* Cu8 Y1 Zn4 in I4/mmm: r²SCAN ΔEf -0.14 eV atom⁻¹
* Ti2IrCu in Fm-3m: r²SCAN ΔEf -0.55 eV atom⁻¹
* As4 La2 Sc1 Zr1 in P2/m: r²SCAN ΔEf -1.62 eV atom⁻¹
* LuInS3 in Cmc21: HSE06+D3(BJ) (remark: doubtful: it includes the strain energy of another functional's geometry) ΔEf -1.56 eV atom⁻¹
* Ca1 S2 in I4/mcm: DFT-LDA ΔEf -1.71 eV atom⁻¹
* K1 N1 O1 in C2/m: r²SCAN ΔEf -0.84 eV atom⁻¹
* Pd1 Sn3 in Cmce: r²SCAN ΔEf -0.20 eV atom⁻¹
* Ag1 Au1 Ca1 Sn1 in F-43m: r²SCAN ΔEf -0.47 eV atom⁻¹
* Nb1 Ru6 Ta1 in Fm-3m: r²SCAN ΔEf -0.17 eV atom⁻¹
* Ag1 S1 Y2 in Cmcm: r²SCAN ΔEf -1.29 eV atom⁻¹
* Al1 Au1 Ca2 in Amm2: r²SCAN ΔEf -0.54 eV atom⁻¹
* Mg2 Sn1 Y3 in P-3m1: GGA-PBEsol ΔEf -0.38 eV atom⁻¹
* Cd1 Cs4 Pb2 Zn1 in C2/m: MACE-MPA-0 (machine-learned potential) ΔEf -0.11 eV atom⁻¹
* Mo1 Pb1 Se4 in P-1: GGA-PBEsol ΔEf -0.33 eV atom⁻¹
* TiV2C in Cmcm: r²SCAN ΔEf -0.44 eV atom⁻¹
* Au6 Cu5 Zn1 in P2/m: r²SCAN ΔEf -0.09 eV atom⁻¹
* As1 Pd2 Te1 in P-6m2: AM05 ΔEf -0.28 eV atom⁻¹
* Mn3 Se8 Ti3 in R-3m: r²SCAN ΔEf -1.12 eV atom⁻¹
* BaCa2Zn2 in P21/m: r²SCAN ΔEf -0.13 eV atom⁻¹
* Al1 C2 Mo4 Sn1 in P-6m2: r2SCAN+SOC ΔEf -0.07 eV atom⁻¹
* rocksalt NaBr in Fm-3m: HSE ΔEf -1.72 eV atom⁻¹; vs observed: formation enthalpy = -361.4 kJ/mol (B1, 298 K)
* Al1 Cu2 Pt1 in Pmm2: SCAN+rVV10 ΔEf -0.56 eV atom⁻¹
* Hg1 Mg3 Se4 in Cmmm: HSE ΔEf -1.03 eV atom⁻¹
* Hg1 S1 Te1 Zn1 in Pmm2: GGA-PBEsol ΔEf -0.36 eV atom⁻¹
* Bi3 Ca1 in P-1: r2SCAN+rVV10 ΔEf -0.41 eV atom⁻¹
* KPF6 in Fm-3m: GGA-PBEsol ΔEf -2.83 eV atom⁻¹; vs observed: KPF6 (phase not stated): formation enthalpy = -2350.6 kJ/mol
* Ca1 O6 Sr2 W1 in P21/c: r2SCAN+rVV10 ΔEf -3.12 eV atom⁻¹
* Ge1 Li2 Se4 Zn1 in I-4: GGA-PBEsol ΔEf -0.76 eV atom⁻¹
* Mo4 Ni1 Rh3 Ti8 in Pm-3m: GGA-PBEsol ΔEf -0.47 eV atom⁻¹
* B1 I3 in P63/m: rev-vdW-DF2 ΔEf -0.01 eV atom⁻¹; vs observed: formation enthalpy = -11.3 kcal/mol (hydrolysis solution calorimetry)
* Ag1 Ni1 Pd2 Sc4 in R-3m: r²SCAN ΔEf -0.62 eV atom⁻¹
* K1 O12 P3 Th2 in R-3c: r²SCAN ΔEf -3.09 eV atom⁻¹